DFT results

Sc8Sb4Te3 [C2/m]
functional: r²SCAN
volume of the conventional unit cell (Z = 2): 792.6 Å³
volume per atom: 26.42 Å³

Ga₂Sn₂O₅ [P2₁/c]
functional: r²SCAN
volume of the conventional unit cell: 986.4 Å³
number of atoms in the cell: 72

D022 VNi3 [I4/mmm]
functional: r²SCAN+D4
volume of the conventional unit cell: 86.16 Å³
number of atoms in the cell: 8

CaAuAs [Cmcm]
functional: optPBE-vdW
volume of the conventional unit cell (Z = 4): 276.9 Å³
volume per atom: 23.07 Å³